{"compound": "Ti₁₁.₅La₂.₇Te₁₉.₆O₆₆.₂ glass", "method": "DFT-r2SCAN", "remark": "a learned potential made the glass", "static dielectric constant": 24.613}
{"compound": "UBi", "space_group": "R-3m", "method": "DFT-PBEsol", "resistivity at 300 K [μΩ cm]": 34.0}
{"compound": "Sc₂Pd₂Ga", "space_group": "Immm", "method": "PBEsol+D3(BJ)+SOC", "calculated band gap [eV]": 0.00}
{"compound": "Sc3SiC", "space_group": "Pm-3m", "method": "DFT-r2SCAN", "density [g/cm³]": 3.368, "mean distance to the nearest neighbour [Å]": 2.392, "lattice constant a [Å]": 4.419, "mean distance from the C site to its 6 nearest neighbours [Å]": 2.209}
{"compound": "GdMnO₃", "space_group": "Pnma", "system": "at 600 K", "method": "r²SCAN+U", "frequency below which heat is carried (50%) [cm-1]": 67, "frequency below which heat is carried (90%) [cm-1]": 388}
{"compound": "K2MnU2Te6", "space_group": "C2/m", "method": "r²SCAN+rVV10", "states at the Fermi level per eV per atom of its element (Mn 3d)": 0.013, "states at the Fermi level per eV per atom of its element (U 6d)": 0.059, "states at the Fermi level per eV per atom of its element (U 5f)": 0.71, "states at the Fermi level per eV per atom of its element (Te 5s)": 0.003, "states at the Fermi level per eV per atom of its element (Te 5p)": 0.053}
{"compound": "delafossite AgAlO₂", "space_group": "R3̄m", "method": "DFT-r2SCAN", "field gradient Vzz (Ag) [×10²¹ V/m²]": -17.0, "field gradient's asymmetry (Ag)": 0.00, "field gradient Vzz (Al) [×10²¹ V/m²]": 1.10, "field gradient's asymmetry (Al)": 0.00, "quadrupole coupling size (Al) [MHz]": 3.90, "highest NQR line (Al) [MHz]": 1.17}
{"compound": "film of hexagonal La(0001) on cubic BAs(110)", "method": "r²SCAN+rVV10", "remark": "this method failed a lab check: work of separation", "work of separation [J/m²]": 2.34}
{"compound": "Ba₂In₂Bi₂P", "space_group": "C2/m", "system": "(010) face, 4.3 Å film", "method": "DFT-r2SCAN", "work function [eV]": 3.37}
{"compound": "ScZrCr₄", "space_group": "I4̄m2", "method": "DFT-r2SCAN", "largest spin moment within a sphere [μB]": 2.92, "mean spin splitting in the top 1 eV of filled states [eV]": 0.163, "mean spin splitting in the bottom 1 eV of empty states [eV]": 0.21, "largest spin polarisation of a current [%]": 13}
{"compound": "Ge₂SnN₄", "space_group": "R3m", "method": "DFT-PBEsol", "remark": "doubtful", "hole mass (harmonic mean over directions) [m_e]": 1.146}
{"compound": "SrIr₂GeAs", "space_group": "I4mm", "method": "DFT-r2SCAN", "colour CIELAB (L*)": 72, "colour CIELAB (a*)": 3, "colour CIELAB (b*)": 5, "colour CIELAB (C*)": 6}
{"compound": "film of hexagonal Ti(0001) on 6H SiC(101̄0)", "method": "r²SCAN+rVV10 with HSE06 band edges", "remark": "this method failed a lab check: a barrier's change between two metals on one substrate", "electron barrier [eV]": 0.979, "hole barrier [eV]": 1.94}
{"compound": "BaPtO₂", "space_group": "Cmcm", "system": "holes in the valence band", "method": "HSE06+SOC", "Seebeck coefficient at 600 K (doping 1e+18 per cm³) [μV/K]": 744, "Seebeck coefficient at 600 K (doping 1e+19 per cm³) [μV/K]": 545, "Seebeck coefficient at 600 K (doping 1e+20 per cm³) [μV/K]": 346, "Seebeck coefficient at 600 K (doping 1e+21 per cm³) [μV/K]": 141}
{"compound": "ordered Ga₀.₂₅Al₀.₇₅N", "space_group": "P4̄3m", "system": "aluminum self-interstitial", "method": "DFT-HSE06", "transition level above valence band (+3/+2) [eV]": 3.50, "transition level below conduction band (+3/+2) [eV]": 1.13, "transition level above valence band (0/-1) [eV]": 4.30, "transition level below conduction band (0/-1) [eV]": 0.33}
{"compound": "Zr₄IrPd", "space_group": "Cmmm", "method": "DFT-r2SCAN", "volume [Å³/atom]": 19.6}